According to HSE with spin-orbit coupling, exact exchange interpolated by composition, GaSb at a strain of +0.1% has a height of the lowest X or L conduction-band minimum of 0.173 eV.